Computed values

crystal	space group	system	functional	remark	result
BaIrO4	P-1	-	DFT-r2SCAN	-	Curie–Weiss temperature 9.7 K
ordered Cd₀.₂₅Zn₀.₇₅Se	R3m, rhombohedral	at p = 3 GPa	DFT-HSE06	-	lowest optical phonon frequency at Γ (imaginary shown as negative) 31.92 1/cm
Sc₆Te₃SeS₂	C2/m, monoclinic	(010) surface, 5.8 Å thick layer	DFT-PBEsol	-	surface formation energy 1.0 J m⁻²
intermetallic AgCu₄CoSn₂	Pmm2, orthorhombic	+2% biaxial strain parallel to (010), zero out-of-plane strain	DFT-PBEsol	doubtful	magnetization M 0.1 μ_B/atom
Ba4SbS2	Cmcm	-	BEEF-vdW	-	computed band gap E_g 0.0 eV
Mg2ScPd2	C2/m	+1.6% uniaxial strain along [001]	DFT-HSE06	-	total energy per atom referenced to zero strain 0.077 meV atom⁻¹; tension-positive uniaxial stress -0.537 GPa
magnesium molybdenum fluoride MgMoF₆	R3̄, rhombohedral	-	r2SCAN+U	-	vibrational Helmholtz free energy at 50 K 54 meV atom⁻¹; vibrational Helmholtz free energy at 100 K 52 meV atom⁻¹; vibrational Helmholtz free energy at 200 K 40 meV atom⁻¹; vibrational Helmholtz free energy at 298 K 20 meV atom⁻¹; vibrational Helmholtz free energy at 600 K -80 meV atom⁻¹; vibrational Helmholtz free energy at 1000 K -270 meV atom⁻¹
lanthanum gallium selenide LaGaSe₂	P2₁, monoclinic	-	DFT-r2SCAN	-	average volume per atom 25 Å³ per atom
ordered Rb₀.₅Li₀.₅NH₂	Pnma, orthorhombic	-	r2SCAN+rVV10	-	mean atoms-in-molecules (AIM) charge on Rb 0.83 e; mean atoms-in-molecules (AIM) charge on Li 0.88 e; mean atoms-in-molecules (AIM) charge on N -1.43 e; mean atoms-in-molecules (AIM) charge on H 0.29 e
ordered Rb₀.₅K₀.₅PbSb	P3m1, trigonal	-	r2SCAN+rVV10	-	first-neighbor distance r(Pb–Sb) 3.00 angstrom; first-neighbor distance r(K–Sb) 3.47 angstrom; first-neighbor distance r(Rb–Sb) 3.59 angstrom
lithium plutonium oxide LiPuO₄	P2₁/c, monoclinic	-	r2SCAN+U	-	average volume per atom 13 Å³ per atom
Li2PtH6	Fm-3m	+1.2% biaxial strain in the (001) plane	mTASK	-	computed minimum vertical band gap 6.495 eV
BaPd3Ga	Cm	-	DFT-r2SCAN	-	mean atoms-in-molecules (AIM) charge on Ba 1.24 e; mean atoms-in-molecules (AIM) charge on Pd -0.54 e; mean atoms-in-molecules (AIM) charge on Ga 0.39 e
D1a Cu₄Ti	-	-	DFT-r2SCAN	-	C16 -28.9 GPa
intermetallic NdAgPb	P6₃mc, hexagonal	-	DFT-HSE06	-	intrinsic thermopower at 300 K -17 uV/K; intrinsic thermopower at 600 K -26 uV/K; intrinsic thermopower at 900 K -29 uV/K
Pd₃S(001) grown on Ge₂Sb₂Te₅(0001)	-	-	r2SCAN+rVV10	-	minimum interfacial distance 2.57 angstrom; interfacial dipole shift 0.402 eV
platinum gallium oxide Pt₃GaO₈	R3̄m, rhombohedral	-	r2SCAN+rVV10	-	real part ε_1 of the complex permittivity for 633 nm light 6.0; imaginary permittivity ε″ at 633 nm 0.78
CrBr₃(0001) grown on SrIn₂P₂(0001)	-	-	r2SCAN+rVV10	-	interfacial work of separation 0.71 J m⁻²; minimum interfacial distance 2.69 angstrom
Ti3Pd4Sb4	I-42m	-	DFT-r2SCAN	-	CBM effective mass 1.25 m_0
sodium zirconium vanadium oxide NaZr₂V₃O₁₂	R3̄c, rhombohedral	-	DFT-r2SCAN	-	r2SCAN gap without SOC 3.32 eV
intermetallic Pd₉CuAl₂	P4/mmm, tetragonal	-	DFT-r2SCAN	-	reflectance at a wavelength of 450 nm 58 %; reflectance at a wavelength of 550 nm 64 %; reflectance at a wavelength of 633 nm 65 %; reflectance at a wavelength of 650 nm 65 %
L-antimony(III) oxide fluoride	-	antisite oxygen on the fluorine sublattice (O_F)	DD-RSH-CAM	further charges may be stable	transition level (+1/-1) above E_v 1.71 eV; transition level (+1/-1) below E_c 3.51 eV
VMgAsO₆	P3̄1c, trigonal	-	DFT-r2SCAN	has imaginary modes	phonon ω_min (imaginary modes negative) -85 1/cm; phonon cutoff frequency 763 1/cm; ω_LO,max at Γ 763 1/cm
C26H32N2NiO2S4	P-1	-	r2SCAN+rVV10	-	heat of formation -0.1 eV per atom
potassium magnesium sulfide K₆MgS₄	P6₃mc, hexagonal	-	r2SCAN+rVV10	-	electron effective mass in the ab plane 0.46 m_0; c-axis electron effective mass 0.51 m_0
Ta3V2Ge3	P63/mcm	-	DFT-r2SCAN	-	heat of formation -0.4 eV per atom
Y2Ga	I4/mcm	-	MACE-MPA-0 (machine-learned potential)	-	lowest optical phonon frequency at Γ (imaginary shown as negative) 43.30 1/cm
tantalum rhodium gallium antimonide Ta₂Rh₂GaSb	I4̄2d, tetragonal	-	DFT-r2SCAN	-	bulk modulus K 185 GPa
Sc2Te2S	R-3m	-	r2SCAN+rVV10	-	magnetization M 0.0 μ_B/atom
intermetallic CaHfAu₄	P4/mmm, tetragonal	-	DFT-r2SCAN	-	interband ε_2 at 3 eV 9.6; interband ε_2 at 5 eV 9.8
RaScBO₃F₂	P6̄2c, hexagonal	-	DFT-r2SCAN	-	magnetization M 0.0 μ_B/atom
intermetallic Mn₃Co₄Al	I4/mmm, tetragonal	(103) surface	DFT-r2SCAN	-	surface formation energy 2.6 J m⁻²